CsSbS2 (space group #14) by HSE06 hybrid DFT => theoretical smallest valence-to-conduction band separation at the same k-point 2.79 eV, theoretical band-gap energy (incl. SOC) 2.60 eV, theoretical minimum vertical band gap in the presence of SOC 2.76 eV
tin ditelluride (SnTe2) (space group #11) by r²SCAN+rVV10 => density of states at the Fermi energy including spin-orbit interaction 0.19 per eV per atom
RbMgAgTe2 (space group #119), +0.5% strain applied along the [001] axis by r2SCAN meta-GGA => mean transverse strain ε_trans -0.099 %
Pb3Ti2O7 (space group #36) by HSE06 hybrid DFT => theoretical smallest valence-to-conduction band separation at the same k-point 3.49 eV
NaMo3Tc3Te3Se5 (space group #146) by r²SCAN+rVV10 => atomic volume 22.2 Å3/atom
ordered In0.5Ga0.5O (space group #166), electron carriers by HSE06+SOC => Seebeck coefficient α for a doping density of 1e+18/cm³ at 300 K 138 μV/K, Seebeck coefficient α for a doping density of 1e+19/cm³ at 300 K 0 μV/K, Seebeck coefficient α for a doping density of 1e+20/cm³ at 300 K -106 μV/K, Seebeck coefficient α for a doping density of 1e+21/cm³ at 300 K -37 μV/K
vanadium dioxide (VO2) (space group #15) by r²SCAN+U shifted to the HSE06 gap => RI at 589 nm (vibration direction 41° from a) 2.43, index of refraction for b-polarized light (589 nm) 2.67, n(589 nm) at 42° from c 2.72 [expt.: VO2 (P21/c): refractive index 2.51 (at 630 nm)]
La11Y5O24(110) surface (space group #5), LaO2-terminated, with Y2O2, LaO2 and LaO3 beneath, from the bulk band edges by r2SCAN meta-GGA => VBM depth below vacuum 4.84 eV
Ni6ZnSn (space group P-6m2) by PBEsol+DMFT => highest long-lived on-site d-electron moment in the paramagnetic (PM) phase 0.169 Bohr magnetons, maximum instantaneous local moment of a d shell 0.988 Bohr magnetons, QP mass enhancement 1.813
NiCoO3 (space group #146) by HSE06 hybrid DFT => theoretical smallest valence-to-conduction band separation at the same k-point 2.31 eV, ρ 6.35 g/cc, energy above the convex hull of competing phases 140 meV per atom
potassium uranate (K2UO4) (space group #139) by r2SCAN meta-GGA => formation energy -2.85 eV atom⁻¹ [expt.: formation enthalpy -451.39 kcal/mol (298 K, solution-reaction calorimetry)]
Ca3Hf2ZrN6 (space group C2/m) by r2SCAN meta-GGA => electron effective mass 0.31 m0
Ba3FeNb2O9 (space group C2/m) by r²SCAN+U => convex hull distance ΔE_hull 0.0 meV per atom, ρ 6.37 g/cc
Zr2Cr3Fe (space group #12) by r2SCAN meta-GGA => (ρλ)_max (worst transport axis) 18.1 ×10⁻¹⁶ Ω m², current spin polarisation P -16 %
Rb3(B12H12)Cl (space group #166) by GW (G0W0@r²SCAN) => theoretical VBM–CBM gap 8.01 eV
K2NiF4-type Ba2ZrO4, H_i by the study of a defect (r²SCAN, against HSE06's band edges) => E_f(defect) at E_F = (E_V + E_C)/2 for the most favorable chemical potentials 0.57 eV